DFT results

With r2SCAN, we obtain for orthorhombic PbYCuS3 (Pnma) (at 300 K) a median v_g of heat-carrying phonons along the κ_max direction of 1.5 km s⁻¹ and a κ-weighted median phonon lifetime for transport along the most conductive direction of 1.2 ps.